Computed values

Hf₂MnCaSe₆ [Fdd2, #43] by r²SCAN => magnetic moment 0.00 μB per formula unit